At the r²SCAN, from the elastic constants level, HfSiO4 in I41/amd shows a longitudinal elastic wave velocity of the polycrystalline aggregate of 7.49 km s⁻¹, a polycrystalline transverse sound velocity of 4.06 km s⁻¹ and a θD from the elastic constants Cij of 602 K. At the r²SCAN, from the elastic constants level, triclinic La2B4O9 in P-1, #2 shows a longitudinal elastic wave velocity of the polycrystalline aggregate of 6.97 km s⁻¹, a polycrystalline transverse sound velocity of 3.89 km s⁻¹ and a θD from the elastic constants Cij of 586 K. According to r²SCAN+U, from the elastic constants, pyrophanite (MnTiO3) has a longitudinal elastic wave velocity of the polycrystalline aggregate of 7.65 km s⁻¹, a polycrystalline transverse sound velocity of 3.88 km s⁻¹ and a θD from the elastic constants Cij of 579 K. At the r²SCAN, from the elastic constants level, rhombohedral GaAl4N5 in R3m, #160 shows a longitudinal elastic wave velocity of the polycrystalline aggregate of 9.88 km s⁻¹, a polycrystalline transverse sound velocity of 5.74 km s⁻¹ and a θD from the elastic constants Cij of 846 K.